First-principles data

As9Cs2Mg12Rb [Cmmm] was studied in HSE06 hybrid DFT, where its energy of mixing from CsMg4As3 and RbMg4As3 in the P4/mmm structure equals 0.622 meV/atom.